| formula | method | C_p(300 K) from r2SCAN [J/(mol K)] |
|---|---|---|
| elpasolite-type Cs2AgInF6 | r2SCAN, quasi-harmonic to first order, at constant pressure, with the electrons' part, if any | 235 |